Simulation summary

BiAm3Ru4O14 (bismuth americium ruthenium oxide) in R-3m, #166; r²SCAN; EFG tensor eigenvalue V_zz for Bi 0.59 ×10²¹ V/m²; asymmetry parameter of the electric field gradient at Bi 0.00; Bi quadrupolar coupling magnitude 6.02 MHz; highest Bi NQR frequency 1.00 MHz
(100) K2HgGeSe4 surface in I-42m, #121, 7.9 Å thick; r²SCAN; surface ionisation energy 5.76 eV